Simulation summary

formula & space group & case & lab value & functional & remark & result \\
\hline
monoclinic ZrIrP & P2_1/m & - & - & hybrid DFT (HSE06) & - & theoretical SOC-corrected band gap 0.00 eV \\
triclinic KNp(SO4)2 & P-1 & - & - & r2SCAN+U & - & saturation magnetization 0.29 T \\
tetragonal LaCoIn2Te & P4/mmm & - & - & r2SCAN+rVV10 & - & mean net atomic charge of La from Bader analysis 1.36 e; mean net atomic charge of Co from Bader analysis -0.81 e; mean net atomic charge of In from Bader analysis 0.26 e; mean net atomic charge of Te from Bader analysis -1.08 e \\
CdSb & Pbca & - & Debye temperature 180 K (orthorhombic, 80 K) & r2SCAN+rVV10 & - & Pugh's ratio B/G 2.26; speed of longitudinal sound waves 3.41 km s⁻¹; transverse elastic wave velocity v_t 1.80 km s⁻¹; average sound speed v_avg 2.01 km s⁻¹; θ_D 196 K; minimum lattice thermal conductivity 0.42 W/mK \\
orthorhombic Ti5SnN2 & Cmmm & - & - & DFT (r2SCAN) & - & shear modulus μ 71 GPa; modulus of elasticity in tension 187 GPa \\
monoclinic K2AcYSe4 & P2/m & - & - & r2SCAN+SOC & - & theoretical band gap E_g 2.40 eV \\
GaAs1−xPx (x = 0.3125)/Ge1−xSnx (x = 0.0625) interface grown on GaAs(110) & - & - & - & HSE06+SOC & this method failed a lab check: barrier for electrons & CBO (Ge0.9375Sn0.0625 relative to GaAs0.6875P0.3125) -0.209 eV \\
tetragonal VZnSn4 & P4/mcc & - & - & DFT (r2SCAN) & The state that began with all its spins parallel has lost its moments, and lies 40 meV per spin above this order in r2SCAN, which is far less than parallel spins do in the model. So its spins don't follow the model, and none of these values can be relied on & molecular-field ordering temperature 1070 K; Curie–Weiss θ -1020 K; spin-wave bandwidth 379 meV \\
trigonal KLiGeF6 & P312 & - & - & DFT (r2SCAN) & - & electron effective mass m* 0.70 m_0 \\
monoclinic GaAlSe3(010) surface & Cc & a half layer of Ga2Se2 termination above AlSe2, from the bulk band edges & - & r2SCAN+rVV10 & - & surface ionization potential (IP) 6.34 eV \\
Hf2ZrSe6 & C2/m & - & - & hybrid DFT (HSE06) & - & theoretical min. direct gap 1.09 eV; theoretical SOC-corrected band gap 0.77 eV; theoretical minimum vertical band gap in the presence of SOC 0.90 eV \\
Pb27AuTi2O33 & P1 & - & - & r2SCAN+rVV10 & - & theoretical band gap E_g 0.86 eV \\
tetragonal Nb5Ga3(101) surface & I4/mcm & Nb termination above Ga & - & DFT (r2SCAN) & - & Nb surface-atom displacement along the outward normal, referenced to the slab center -0.41 Å \\
cubic FrAu & Pm-3m & - & - & DFT (r2SCAN) & - & Fr–Au nearest-neighbor distance 3.76 Å \\
rhombohedral In2Ga2PSb3 & R3m & - & - & PET-OMAD-S (machine-learned potential) & without LO-TO splitting & top zone-centre optical mode 329 1/cm \\
hexagonal La2Mg6Zn3 & P-62m & - & - & DFT (r2SCAN) & - & 450 nm reflectance 56 %; 550 nm reflectance 66 %; 633 nm reflectance 66 %; 650 nm reflectance 66 % \\